DFT results

Within HISS, Y7Pt2Se2 in Imm2 is found to have a density of states within about 0.4 eV of the Fermi level of 0.551 states/eV per atom.
Within r2SCAN+rVV10 with HSE06 band edges, P4/ncc Sr3SiO5(110) covered by P63/mmc Ru(10-11) (remark: this method failed a lab check: a barrier's change between two metals on one substrate) is found to have an electron barrier of 3.24 eV and a hole barrier of 2.37 eV.
NiAs-type beryllium telluride in No. 194 was studied in OFR2, where its formation energy equals 0.1 eV/atom.
Within r2SCAN+SOC, Pb substituting for Ru in Ru2B3 in P63/mmc (1 in 16) is found to have a density of states within about 0.4 eV of the Fermi level of 0.263 states/eV per atom.
Within r2SCAN+U, RbKMnF6 in No. 216 is found to have a bulk modulus of 22 GPa.
largely disordered ScY/amorphous ZrO2, with 2 O/nm² at the interface was studied in r2SCAN with HSE06 band edges (remark: a learned potential made the glass; doubtful), where its hole barrier equals 4.396 eV.
Holes in Sr4Ti3O10 in I4/mmm was studied in HSE06 + spin-orbit coupling, where its Seebeck coefficient at 300 K (doping 1e+18 per cm³) equals 678 μV/K, its Seebeck coefficient at 300 K (doping 1e+19 per cm³) equals 481 μV/K, its Seebeck coefficient at 300 K (doping 1e+20 per cm³) equals 294 μV/K and its Seebeck coefficient at 300 K (doping 1e+21 per cm³) equals 149 μV/K.
Within DFT-r2SCAN, MgZr2Rh5B2 in No. 127 is found to have a width of hyperbolic range of 0.10 eV and a mean interband ε2 from 800 to 2500 nm of 32.
Within DFT-HSE06, V8Ru(101) in No. 139 (film 8.4 angstroms in thickness) (remark: doubtful: it includes the strain energy of another functional's geometry) is found to have a surface energy of 3.0 J/m2.
VFe3Pt4 in No. 51 was studied in DFT-r2SCAN, where its states at Fermi level with spin-orbit coupling equals 0.60 per eV per atom and its cohesive energy with spin-orbit coupling equals 5.29 eV/atom.
Within r2SCAN+U, pyrochlore Hg2Mn2SF6 is found to have a shear modulus of 24.3 GPa, a Young's modulus of 66.9 GPa, a Poisson ratio of 0.38, a density of 6.54 g/cm³, a hydrostatic bulk modulus of 89.6 GPa and a universal anisotropy index of 0.03.
RbBaAlTe3 in Cmcm was studied in r2SCAN+rVV10, where its energy above hull equals 76 meV/atom, its cohesive energy equals 3.66 eV/atom, its density equals 4.33 g/cm³ and its formation energy with spin-orbit coupling equals -1.266 eV/atom.
La6As2SbBi3 in No. 2 was studied in r2SCAN+SOC, where its density of states within about 0.4 eV of the Fermi level equals 0.182 states/eV per atom.
Ba2Pt4Zn3Ge in P-4m2 was studied in DFT-r2SCAN, where its interband ε2 (0.5 eV) equals 43, its interband ε2 (0.75 eV) equals 29, its interband ε2 (1 eV) equals 25, its interband ε2 (1.25 eV) equals 32, its interband ε2 (1.5 eV) equals 23 and its interband ε2 (2 eV) equals 14.
Within r2SCAN+rVV10, Ta3Te2 in I4/mmm is found to have a layer strain when freed of 0.0 %, a layer spacing in the crystal of 9.25 Å and a shortest contact between layers of 4.07 Å.
NZP-type calcium titanium phosphate was studied in r2SCAN shifted to the HSE06 gap, where its refractive index at long wavelengths equals 1.82, its electronic permittivity equals 3.30, its refractive index at 589 nm equals 1.86, its birefringence at long wavelengths equals 0.002, its birefringence at 589 nm equals 0.000 and its Abbe number equals 24.
Within OFR2, Sc4InN5 in No. 71 is found to have a volume of 12 Å³/atom.
brownmillerite Ca2FeGaO5 (T/K = 600) was studied in r2SCAN+U, where its lattice thermal conductivity (a) equals 2.0 W/(m K), its lattice thermal conductivity (b) equals 2.3 W/(m K) and its lattice thermal conductivity (c) equals 2.2 W/(m K).
Within DFT-r2SCAN, Ba3GeO5(100) in No. 130 (outermost layer Ba, subsurface O, from the bulk band edges) is found to have a surface ionization energy of 3.3 eV.
O on S's site in ZrS3 in P21/m (site 2e at 0.74 0.25 0.45, in the growth that favours it most) was studied in r2SCAN+rVV10 with HSE06 band edges, where its formation energy with Fermi level in mid gap equals 1.29 eV.
Positive charge carriers (holes) in C5H8LiNO4 in No. 1 was studied in r2SCAN + spin-orbit coupling (remark: The holes are so heavy that they may hop rather than move in bands, which the calculation assumes), where its Seebeck coefficient at 600 K (doping 1e+18 per cm³) equals 762 μV/K, its Seebeck coefficient at 600 K (doping 1e+19 per cm³) equals 564 μV/K, its Seebeck coefficient at 600 K (doping 1e+20 per cm³) equals 365 μV/K and its Seebeck coefficient at 600 K (doping 1e+21 per cm³) equals 166 μV/K.
MgSnP2O7 in No. 2 was studied in r2SCAN + spin-orbit coupling, where its valence spin splitting equals 0.00 meV, its valence spin splitting coefficient α equals 0.00 eV Å, its conduction spin splitting equals 0.00 meV and its conduction spin splitting coefficient α equals 0.00 eV Å.
Within r2SCAN+D3(BJ), F (fluorine) in No. 14 (remark: doubtful: it relaxed to a cell whose proportions differ from the given one's by over 8%) is found to have a lowest optical phonon at the zone centre (negative if imaginary) of 85.34 cm⁻¹.
Ag2Au3Ga in No. 15 was studied in DFT-r2SCAN, where its states at the Fermi level per eV per atom of its element (Ag 4d) equals 0.050, its states at the Fermi level per eV per atom of its element (Au 5d) equals 0.084, its states at the Fermi level per eV per atom of its element (Ga 4s) equals 0.12 and its states at the Fermi level per eV per atom of its element (Ga 4p) equals 0.48.